According to r²SCAN, CrAgSe2 [P6_3/mmc] has a distance to the next valence band of its spin of 0.00 eV.

At the HSE06 level, a N atom occupying a Ge lattice site in half-Heusler PtTiGe [F-43m] shows a transition level above valence band (-2/-3) of 1.04 eV and a transition level below conduction band (-2/-3) of 0.59 eV.

According to r²SCAN, ZnNiBa [Pnma] has a states at the Fermi level of 0.39 per eV per atom.

At the HSE06 level, SnUNa2S4 [P2/m] shows a calculated band gap of 1.80 eV.

According to PET-OMAD-S (machine-learned potential), Zr4C3P [Pm-3m] has a bulk modulus of 207 GPa.

At the r²SCAN level, the (111) surface of YCu2O4 [C2/c] (ending in Cu over O, from the bulk band edges) shows a surface ionization energy of 4.83 eV.

At the r²SCAN level, Mn5P4 [I4/m] shows a log moment slope with log volume of 1.08 and a hydrostatic bulk modulus of 43.3 GPa.

At the r2SCAN+rVV10 level, TlSbO2 [C2/c] shows an electrons per atom (filled shells, Tl 6s) of 1.7, a band centre from the valence band top (filled shells, Tl 6s) of -3.97 eV, an electrons per atom (filled shells, Tl 6p) of 0.8, a band centre from the valence band top (filled shells, Tl 6p) of -3.47 eV, an electrons per atom (filled shells, Sb 5s) of 1.4 and a band centre from the valence band top (filled shells, Sb 5s) of -7.24 eV.

At the r2SCAN with HSE06 band edges level, a vacant Ti site in Ti6Li2O13 [C2/m] (Wyckoff 4i, at 0.23 0 0.77 in direct coordinates) (remark: further charges may be stable) shows a zero phonon line (electron capture at charge -1) of 2.35 eV, a relaxation energy (electron capture at charge -1) of 1.47 eV, a mean phonon energy (electron capture at charge -1) of 81 meV, a lower bound on the Huang Rhys factor (electron capture at charge -1) of 18.3, a classical barrier to nonradiative capture (electron capture at charge -1) of 0.13 eV and an emission peak if radiative (electron capture at charge -1) of 0.88 eV.

According to r²SCAN, TlCsTeF6 [P3] has an electron density of states mass of 1.8 m_e, an effective density of conduction states at 300 K of 6e+19 per cm³, a distance to the next conduction band of 0.47 eV, a hole mass of 2.1 m_e, a hole density of states mass of 2.1 m_e and an effective density of valence states at 300 K of 7.7e+19 per cm³.

According to r2SCAN with HSE06 band edges, a Nb atom occupying a Ti lattice site in Ti4ZrPb5O15 [Cmm2] (Wyckoff position 4e at (0, 0.1, 0.45)) (remark: further charges may be stable) has a unpaired electrons (charge +1) of 0.00 and a unpaired electrons (charge 0) of 1.

At the BLYP level, BaB6 [Pm-3m] shows a bulk modulus of 137 GPa.

According to r2SCAN+U, RhCoNaF6 [P312] has a mean Bader charge (Na) of 0.92 e, a mean Bader charge (Co) of 1.55 e, a mean Bader charge (Rh) of 1.66 e and a mean Bader charge (F) of -0.69 e.

At the HSEsol level, the TaBa2S2Se2(1 0 0) surface [I4/mmm] (7.2 Å thick layer) (remark: doubtful) shows a work function of 3.11 eV.

At the r²SCAN level, FeMoZr [Amm2] shows a resistivity times mean free path along worst axis of 41.9 ×10⁻¹⁶ Ω m².

According to HSE06, S on F's site in Mg5(BO3)3F [Pnma] (remark: further charges may be stable) has a transition level above valence band (0/-1) of 2.77 eV and a transition level below conduction band (0/-1) of 4.50 eV.

According to r2SCAN+U, β-FeBiO3 [Pnma] has a density of 8.64 g/cm³ and an energy above competing phases of 23 meV/atom. In the lab, FeBiO3 (R3c) shows a density of 8.4 g/cm³.

At the r²SCAN level, ZrGe2O6 [P-31m] shows a mean Bader charge (Zr) of 2.78 e, a mean Bader charge (Ge) of 2.56 e and a mean Bader charge (O) of -1.32 e.

At the r2SCAN+rVV10 level, the Mössbauer hyperfine parameters of 119Sn in SnNa2Br6 [P-31m] shows an isomer shift against CaSnO3 or SnO2 (Sn) of 1.04 mm/s, a quadrupole splitting (Sn) of 0.00 mm/s, a field gradient Vzz (Sn) of -0.006 ×10²¹ V/m² and a field gradient's asymmetry (Sn) of 0.00.

At the r²SCAN level, FeCo14Ga [Cmmm] shows a states at the Fermi level of 0.77 per eV per atom.

According to r2SCAN+rVV10, SbF5 [I4/m] has a bulk modulus of 32 GPa.

According to r²SCAN, Mn6Ni16P7 [Fm-3m] has an elastic constant (C11) of 334 GPa, an elastic constant (C12) of 127 GPa and an elastic constant (C44) of 98.8 GPa.

At the r²SCAN level, Sn5GaNi3 [C2/m] shows a states at the Fermi level of 0.28 per eV per atom.

At the PBEsol+DMFT level, CuLaBaO4 [I4mm] shows a largest lasting moment of a d shell in the paramagnet of 0.175 μB, a largest instantaneous moment of a d shell of 0.936 μB and a mass enhancement of the quasiparticles of 1.378.

At the r²SCAN level, Ag2GeS3 [Cmc2_1] shows a mean electronic permittivity of 7.20, a mean static permittivity of 10.4, a mean polar phonon of 29 meV and a mean phonon of 22 meV.

At the r2SCAN+rVV10 level, Ga2Te5 [Cmc2_1] shows an energy of formation of -0.28 eV/atom.

According to r²SCAN, Bi5Gd3O12 [I-43m] has an effective density of valence states at 300 K of 1.3e+20 per cm³, a distance to the next valence band of its spin of 0.00 eV and a distance to the valence top of the other spin of 0.04 eV.

At the r2SCAN+rVV10 level, LiSCN [Pnma] shows a rms displacement at 298 K (N, a) of 0.134 Å, a rms displacement at 298 K (N, b) of 0.177 Å, a rms displacement at 298 K (N, c) of 0.122 Å, a rms displacement at 298 K (S, a) of 0.128 Å, a rms displacement at 298 K (S, b) of 0.150 Å and a rms displacement at 298 K (S, c) of 0.117 Å.

According to r²SCAN, a Pt atom occupying an Au lattice site (14-fold site) in Au6CaSi2 [P4/mmm] (on 1 of 24 sublattice sites) has a substitution energy of -0.24 eV.

According to r²SCAN, α-BiB3O6 has a largest Pockels coefficient of 5.40 pm/V, a largest n3r of 34.0 pm/V and a largest n3r over the permittivity along the field of 4.31 pm/V.

According to r2SCAN+rVV10 shifted to the HSE06 gap, HgK2BrCl3 [R-3m] has an onset of direct absorption at 1 per μm of 3.92 eV, a calculated onset above band gap of 0.04 eV, an onset of direct absorption at 10 per μm of 4.68 eV, a direct absorption at 589 nm of 0.00 per μm and an efficiency of an ideal solar cell 0.5 μm thick by direct absorption of 0.1 %.

At the r²SCAN level, ZnGeAsP [I2_12_12_1] shows a rms displacement along one axis (As, 0 K) of 4.0 pm and a rms displacement along one axis (As, 300 K) of 8.3 pm.